cubic GeTe (Fm-3m), temperature: 400 by PET-MAD, by classical dynamics at 300 K → linear expansion coefficient α at 300 K from uMLIP molecular dynamics 11.2 ppm/°C
manganese indium fluoride MnInF3 (Ama2) by r2SCAN+U → total magnetic moment per atom 0.00 Bohr magnetons per atom
Au2N4TeSe (P-1), P-1 order with 100% unlike pairs by r2SCAN+D3(BJ) (remark: doubtful) → harmonic mean of the directional hole effective masses 1.911 mₑ
Be2SeS (P-4m2), free carriers (electrons) by r2SCAN + spin-orbit coupling → maximum power factor per unit relaxation time (PF/τ) for Seebeck magnitudes ≥ 100 μV/K at 300 K 2.5 ×10¹⁰ W/(m K² s), maximum power factor per unit relaxation time (PF/τ) for Seebeck magnitudes ≥ 100 μV/K at 600 K 10 ×10¹⁰ W/(m K² s), maximum power factor per unit relaxation time (PF/τ) for Seebeck magnitudes ≥ 100 μV/K at 900 K 25 ×10¹⁰ W/(m K² s)
cubic Y2O3 (Ia-3), Al_Y–Si_Y complex by HSE (remark: the host may rearrange around Al_Y–Si_Y(+3)) → (2+/3+) charge transition level above the VBM 0.54 eV, (2+/3+) charge transition level below the CBM 5.12 eV
lutetium scandium oxide LuScO3 (P2_1/m) by PET-OMat-S (machine-learned potential) → lowest zone-center optical phonon frequency (negative if imaginary) 106.9 cm-1
tetragonal garnet CaGeO3, Sb_Ge, crystallographic site 8d, x/a = 0, y/b = 0, z/c = 0.5 by r2SCAN with HSE06 band edges → unpaired electron count at charge +1 0.00, unpaired electron count at charge 0 1, unpaired electron count at charge -1 0.00
amorphous Zr33.33O66.67 (at.%), P_Zr by HSE (remark: this method failed its lab check; a learned potential made the glass) → standard deviation of the (+1/0) charge transition level above the VBM across sites 0.26 eV, standard deviation of the (0/-1) charge transition level above the VBM across sites 0.22 eV, standard deviation of the (+1/-1) charge transition level above the VBM across sites 0.13 eV